| formula | symmetry | functional | result |
|---|---|---|---|
| CNb2S2 | R-3m | r2SCAN meta-GGA | spin polarisation of the current, negative for the minority spin 0.00 %; lowest plasma frequency of any direction 1.86 eV; highest plasma frequency of any direction 4.62 eV; resistivity times mean free path 19.3 10⁻¹⁶ Ω m²; resistivity times mean free path, along the best axis 14.1 10⁻¹⁶ Ω m²; resistivity times mean free path, along the worst axis 76.8 10⁻¹⁶ Ω m² |
| Bi2Te3-type In2Te3 | - | r2SCAN meta-GGA | spin polarisation of the current, negative for the minority spin 0.00 %; lowest plasma frequency of any direction 2.49 eV; highest plasma frequency of any direction 3.37 eV; resistivity times mean free path 43.7 10⁻¹⁶ Ω m²; resistivity times mean free path, along the best axis 29.7 10⁻¹⁶ Ω m²; resistivity times mean free path, along the worst axis 57.1 10⁻¹⁶ Ω m² |
| Li5Te4F | I-4 | r²SCAN+rVV10 | spin polarisation of the current, negative for the minority spin 0.00 %; root-mean-square Fermi velocity 6.72 10⁵ m/s; lowest plasma frequency of any direction 1.00 eV; resistivity times mean free path 21.1 10⁻¹⁶ Ω m²; resistivity times mean free path, along the best axis 8.2 10⁻¹⁶ Ω m²; resistivity times mean free path, along the worst axis 97.7 10⁻¹⁶ Ω m² |
| GdIrGe | Pnma | r2SCAN meta-GGA | spin polarisation of the current, negative for the minority spin 0.00 %; lowest plasma frequency of any direction 2.08 eV; highest plasma frequency of any direction 2.59 eV; resistivity times mean free path 32.2 10⁻¹⁶ Ω m²; resistivity times mean free path, along the best axis 30.2 10⁻¹⁶ Ω m²; resistivity times mean free path, along the worst axis 34.0 10⁻¹⁶ Ω m² |
| ordered W0.75Mo0.25 | Fm-3m | r2SCAN meta-GGA | spin polarisation of the current, negative for the minority spin 0.00 %; lowest plasma frequency of any direction 7.18 eV; highest plasma frequency of any direction 7.18 eV; resistivity times mean free path 8.9 10⁻¹⁶ Ω m²; resistivity times mean free path, along the best axis 8.9 10⁻¹⁶ Ω m²; resistivity times mean free path, along the worst axis 8.9 10⁻¹⁶ Ω m² |